Computed values

Cr2 Ir1 Mn1 O8 [No. 65] by r²SCAN+U -> log moment slope with log volume 1.08, hydrostatic bulk modulus 234 GPa
1T-VS<sub>2</sub> [No. 164] by r²SCAN+rVV10 -> log moment slope with log volume 0.63